DFT results

Compound & Space group & Method & Remark & Result \\
\hline
Mn3Ga & Pm & DFT (PBE) & - & net magnetic moment per f.u. 0.00 μ_B \\
trigonal Ni$_3$Ir$_2$Zn$_4$GeSb & P3m1, trigonal & DFT (r2SCAN) & the magnetic order is undecided & net moment per formula unit 0.98 μB \\